We ran r2SCAN on AuNa<sub>2</sub> (Pnma, orthorhombic) and found that its volume of the conventional unit cell (Z = 4) is 316.8 Å³. We ran r2SCAN+rVV10 on CrEu<sub>2</sub>O<sub>4</sub> (I4/mmm, tetragonal) and found that its volume of the conventional unit cell is 175.3 Å³, its number of atoms in the cell is 14 and its volume per atom is 12.52 Å³. When Ti2Mo2Ru (I4/mmm) is calculated with r2SCAN, the volume of the conventional unit cell (Z = 2) is 151.6 Å³ and the volume per atom is 15.16 Å³. We ran LDA on CdHg<sub>3</sub>Se<sub>4</sub> (P-43m, cubic) and found that its volume of the conventional unit cell is 222.1 Å³ and its number of formula units Z is 1. When Cr3O4(OH)2 (Cm) is calculated with r2SCAN+U, the volume of the conventional unit cell (Z = 2) is 189.4 Å³. We ran r2SCAN+rVV10 on InS<sub>3</sub>Y (P2<sub>1</sub>/m, monoclinic) and found that its volume of the conventional unit cell (Z = 2) is 272.9 Å³ and its volume per atom is 27.29 Å³. When Mn<sub>4</sub>P<sub>3</sub> (C2/m, monoclinic) is calculated with PBEsol (remark: doubtful: the run may have ended in a false, metastable or unconverged electronic or spin state), the volume of the conventional unit cell is 320.8 Å³, the number of formula units Z is 4 and the volume per atom is 11.46 Å³. We ran BEEF-vdW on thallium arsenic selenide (R3m, rhombohedral) and found that its volume of the conventional unit cell (hexagonal axes, 21 atoms) is 688.4 Å³. We ran GFN1-xTB (tight binding) on AlGa<sub>6</sub>N<sub>7</sub> (I-4m2, tetragonal) and found that its volume of the conventional unit cell (Z = 2) is 359.1 Å³. We ran r2SCAN on ordered Hf<sub>0.5</sub>Zr<sub>0.5</sub>O<sub>2</sub> (P-4m2, tetragonal) and found that its volume of the conventional unit cell (6 atoms) is 66.66 Å³. We ran PBE on Fe5Ni (R-3m) and found that its volume of the conventional unit cell (hexagonal axes) is 248.1 Å³, its number of atoms in the cell is 18 and its volume per atom is 13.78 Å³. When johachidolite AlB<sub>3</sub>CaO<sub>7</sub> is calculated with r2SCAN, the volume of the conventional unit cell is 407.5 Å³ and the number of atoms in the cell is 48. When Ti3Pt3Ge2Si (I-4m2) is calculated with PET-OMAD-S (machine-learned potential), the volume of the conventional unit cell (18 atoms) is 306.7 Å³. We ran r2SCAN+rVV10 on Cu<sub>2</sub>Li<sub>3</sub>S<sub>3</sub> (R-3m, rhombohedral) and found that its volume of the conventional unit cell (hexagonal axes) is 358.1 Å³ and its number of atoms in the cell is 24. We ran r2SCAN on Ba<sub>3</sub>GaZn<sub>2</sub> (C2/c, monoclinic) and found that its volume of the conventional unit cell (24 atoms) is 827.3 Å³. We ran PET-OMat-S (machine-learned potential) on FeIr<sub>3</sub> (Pm-3m, cubic) (remark: not the ground state) and found that its volume of the conventional unit cell (Z = 1) is 55.66 Å³.